| crystal | space group | system | theory | maximum F 1s BE difference between sites (initial-state estimate) [eV] |
|---|---|---|---|---|
| Ba2ZnTeF4 | Pm | element: F | r2SCAN, initial state alone | 0.85 |